Simulation summary

Formula & Space group & Theory & Result \\
\hline
AgGa2AsSe2 & I-4m2 & r2SCAN+rVV10 & √⟨u_c²⟩ of Ag at 298 K 0.150 Å; rms vibrational amplitude of silver in a direction perpendicular to c at 298 K 0.208 Å; √⟨u_c²⟩ of Ga at 298 K 0.109 Å; rms vibrational amplitude of gallium in a direction perpendicular to c at 298 K 0.103 Å; √⟨u_c²⟩ of As at 298 K 0.100 Å; rms vibrational amplitude of arsenic in a direction perpendicular to c at 298 K 0.093 Å \\
Ho2Na2B2TeO10 & P2_1/c & r2SCAN meta-GGA & Na a-axis RMS displacement at 298 K 0.122 Å; u_rms(Na) along b at 298 K 0.119 Å; √⟨u_c²⟩ of Na at 298 K 0.144 Å; Ho a-axis RMS displacement at 298 K 0.067 Å; u_rms(Ho) along b at 298 K 0.063 Å; √⟨u_c²⟩ of Ho at 298 K 0.062 Å \\
Pd4TiZrHfAs4 & Pm & r2SCAN meta-GGA & Hf a-axis RMS displacement at 298 K 0.075 Å; u_rms(Hf) along b at 298 K 0.072 Å; √⟨u_c²⟩ of Hf at 298 K 0.067 Å; Zr a-axis RMS displacement at 298 K 0.067 Å; u_rms(Zr) along b at 298 K 0.071 Å; √⟨u_c²⟩ of Zr at 298 K 0.068 Å \\
Cr3InMg2S8 & R-3m & r2SCAN meta-GGA & √⟨u_c²⟩ of S at 298 K 0.086 Å; rms vibrational amplitude of sulfur in a direction perpendicular to c at 298 K 0.085 Å \\
FeBa12Si3S20 & Pm & r2SCAN+rVV10 & Si a-axis RMS displacement at 298 K 0.089 Å; u_rms(Si) along b at 298 K 0.085 Å; √⟨u_c²⟩ of Si at 298 K 0.092 Å; S a-axis RMS displacement at 298 K 0.114 Å; u_rms(S) along b at 298 K 0.109 Å; √⟨u_c²⟩ of S at 298 K 0.112 Å \\
MnPdTeO6 & P-31c & r2SCAN+U & √⟨u_c²⟩ of O at 298 K 0.081 Å; rms vibrational amplitude of oxygen in a direction perpendicular to c at 298 K 0.075 Å \\
C4H6CdO2S4 & C2/c & r2SCAN+rVV10 & S a-axis RMS displacement at 298 K 0.147 Å; u_rms(S) along b at 298 K 0.153 Å; √⟨u_c²⟩ of S at 298 K 0.132 Å \\
GaAgLa2Se5 & Cmc2_1 & r2SCAN+rVV10 & Ag a-axis RMS displacement at 298 K 0.145 Å; u_rms(Ag) along b at 298 K 0.153 Å; √⟨u_c²⟩ of Ag at 298 K 0.187 Å; La a-axis RMS displacement at 298 K 0.081 Å; u_rms(La) along b at 298 K 0.115 Å; √⟨u_c²⟩ of La at 298 K 0.099 Å \\